First-principles data

compound, symmetry, theory, offset of the lowest direct gap above the band gap calculated with DD-RSH-CAM [eV]
PN₅S₃F₂, R3m, DD-RSH-CAM, 0.21